Crystal  Space group  System  Functional  Remark  Result  measured
ordered Ga0.2Al0.8P0.8As0.2  R3m  under +3.6% shear between [0001] and [11-20]  DFT (r2SCAN)  -  hole effective mass (harmonic mean over directions) 0.349 m0; median of the optical transition energies 5.091 eV; energy relative to the unstrained structure 3.844 meV atom⁻¹; shear component of the stress tensor 1.635 GPa  -
Ag2SI4  I4/m  -  r²SCAN+D3(BJ)-ATM  -  hole effective mass (harmonic mean over directions) 1.005 m0  -
GaPtSr  Pnma  -  DFT (r2SCAN)  -  imaginary part of the dielectric constant due to interband transitions at 3 eV 11; imaginary part of the dielectric constant due to interband transitions at 5 eV 5.3  -
Sn4MnTe5  I4  -  r²SCAN+rVV10 shifted to the HSE06 gap  -  computed E_onset − E_g 0.45 eV; direct absorption onset at α = 10 μm⁻¹ 1.02 eV; α at 589 nm (direct transitions only) 100 per μm; η_max of an ideal 0.5 μm thick solar cell (direct transitions only) 8.0 %  -
Ba2ScBiO6  P4/mmm  P4/mmm order with 33% unlike pairs  PET-MAD-S 1.6 (machine-learned potential)  -  cell volume per atom 14.9 Å3/atom  -
Ba4AgSe3  Pmmm  -  r²SCAN+rVV10  -  bulk resistivity times mean free path along the axis where the product is largest 67.9 ×10⁻¹⁶ Ω m²; spin polarization of the current 22 %  -
Hf4C2PS  P-6m2  -  DFT (r2SCAN)  -  n(Hf 5d) per atom summed over filled states 2.9; mean energy of the filled hafnium 5d states measured from the Fermi level -3.76 eV; n(C 2p) per atom summed over filled states 3.4; mean energy of the filled carbon 2p states measured from the Fermi level -3.54 eV; n(P 3p) per atom summed over filled states 3.8; mean energy of the filled phosphorus 3p states measured from the Fermi level -3.13 eV  -
MoTi2Ge2  P4/mbm  -  DFT (r2SCAN)  -  volume-normalized absorption cross section of a small nanosphere in water (400–700 nm) 12 μm²/μm³; volume-normalized absorption cross section of a small nanosphere in water (700–1350 nm) 5.1 μm²/μm³  -
body-centered tetragonal In(101)/trigonal Ag2BaS2(0001) junction  -  -  r²SCAN+rVV10  this method failed a lab check: work of separation  interfacial work of separation 0.94 J/m2  -
Dy3GaO6  Cmc21  -  r²SCAN shifted to the HSE06 gap  -  refractive index in the long-wavelength limit 1.92; optical permittivity ε_opt 3.67; refractive index at 589 nm 1.94; long-wavelength birefringence 0.031; birefringence at 589 nm 0.033; ν_d 47  -
Zn13Eu  Fm-3c  -  DFT (r2SCAN)  metallic, and in good metals electrons carry most of the heat  ratio of bulk modulus to shear modulus 1.52; longitudinal acoustic velocity 4.65 km/s; speed of sound (transverse waves) 2.75 km/s; mean sound velocity v_m 3.05 km/s; Debye temperature 363 K; minimum lattice thermal conductivity κ_min 0.90 W m-1 K-1  -
LiAlOS  Pmc21  -  DFT (r2SCAN)  -  energy above the convex hull 71 meV atom⁻¹; cohesive energy per atom 4.92 eV/atom; mass density 2.25 g cm⁻³  -
Pd2RhMg3Y3  P-62m  -  DFT (r2SCAN)  -  D(E_F) 0.59 per eV per atom  -
B3 BeSe  -  under +3.38% shear between [001] and [110]  HSE06+BSE  -  refractive index at 589 nm including excitonic effects 2.638  -
TlLaSe2  R-3m  -  DFT (r2SCAN)  -  mass density 6.42 g cm⁻³; energy relative to competing phases -29 meV atom⁻¹; cohesive energy per atom 4.43 eV/atom  -
V6Ge2P  P31m  Va_{V}⁰ center (14-fold site), 27-site supercell, all Δμ = 0 relative to the elemental phases  rev-vdW-DF2  doubtful: it includes the strain energy of another functional's geometry  defect formation enthalpy ΔH_f 1.12 eV  -
bismuthinite (Bi2S3)  -  -  SCAN  -  formation energy per atom -0.31 eV/atom  formation enthalpy = -143.1 kJ/mol (bismuthinite)
NbAm2YbO6  P2_1/c  -  DFT (r2SCAN)  -  cohesive energy per atom 6.22 eV/atom; mass density 10.21 g cm⁻³  -
ZrS  P4/nmm  -  BEEF-vdW  -  D(E) averaged from about 0.4 eV below to about 0.4 eV above E_F 0.627 states/eV per atom  -
BaAl4S7  Pmn21  S on Al's site, site 4b at 0.25 0.18 0.42  r²SCAN with HSE06 band edges  further charges may be stable  (3+/2+) triple donor level above the valence band 0.51 eV; (3+/2+) triple donor level below the conduction band 3.64 eV; (2+/+) double donor level above the valence band 0.53 eV; (2+/+) double donor level below the conduction band 3.62 eV; (+/0) donor level above the valence band 1.06 eV; (+/0) donor level below the conduction band 3.09 eV  -
brannerite-type MgV2O6  C2/m  -  r²SCAN+rVV10 shifted to the HSE06 gap  -  direct absorption onset at α = 1 μm⁻¹ 4.44 eV; computed E_onset − E_g 0.26 eV; direct absorption onset at α = 10 μm⁻¹ 4.45 eV; α at 589 nm (direct transitions only) 0.00 per μm; η_max of an ideal 0.5 μm thick solar cell (direct transitions only) 0.0 %  -
4Ha-TaSe2  -  -  r²SCAN+D4  -  interlayer sliding barrier 1.21 meV/Å²; sliding barrier ΔE_slide (larger value if there are two inequivalent gaps) 1.26 meV/Å²  -
hexagonal ZnS  -  using the r²SCAN-relaxed structure  G0W0 from HSE06  -  computed E_gap 4.03 eV  band gap = 3.91 eV (2H, 2 K, gap at Gamma)
LiSr2CN2I3  Fd-3m  -  DFT (r2SCAN)  -  vibrational free energy at 50 K 52 meV atom⁻¹; vibrational free energy at 100 K 47 meV atom⁻¹; vibrational free energy at 200 K 24 meV atom⁻¹; vibrational free energy at 298 K -8 meV atom⁻¹; vibrational free energy at 600 K -145 meV atom⁻¹; vibrational free energy at 1000 K -384 meV atom⁻¹  -
La3MnGaS7  P63  neutral La vacancy, 24-atom cell, from the pure elements  r²SCAN+rVV10  not the ground state  defect formation enthalpy ΔH_f 8.42 eV  -
Ti3O5  Cmc2_1  -  hybrid DFT (HSE06)  -  largest magnitude of the magnetisation integrated over one Ti-centred atomic sphere 0.66 μB  -
AlPtIrMn  I-4m2  -  DFT (r2SCAN)  -  imaginary part of the dielectric constant due to interband transitions at 0.5 eV 4.9; imaginary part of the dielectric constant due to interband transitions at 0.75 eV 9.8; imaginary part of the dielectric constant due to interband transitions at 1 eV 44; imaginary part of the dielectric constant due to interband transitions at 1.25 eV 55; imaginary part of the dielectric constant due to interband transitions at 1.5 eV 29; imaginary part of the dielectric constant due to interband transitions at 2 eV 33  -
WZrCaO6  P-31c  -  DFT (r2SCAN)  -  modulus of elasticity in shear 53.0 GPa; Young's modulus 137 GPa; transverse contraction ratio 0.29; mass density 5.64 g cm⁻³; incompressibility K 93.2 GPa; universal anisotropic index 1.0  -
BiRhY  P-62m  -  DFT (r2SCAN)  -  second-order elastic constant C11 169 GPa; second-order elastic constant C12 85.4 GPa; second-order elastic constant C13 76.0 GPa; second-order elastic constant C33 139 GPa; second-order elastic constant C44 51.2 GPa  -
Cd2HgS3  P3m1  In substituting for Cd (site 2 of 2), 12.5% In  WC  -  computed occupied-unoccupied gap 0.000 eV  -
Ba4FeTaO8  Cmmm  at 300 K  r²SCAN+U  -  50% thermal conductivity accumulation frequency 52 cm-1; 90% thermal conductivity accumulation frequency 219 cm-1  -
InTiZr2C  P4/mmm  -  DFT (r2SCAN)  -  μ_Zr 0.05 μB; μ_Ti 0.46 μB; μ_In -0.03 μB; μ_C -0.03 μB  -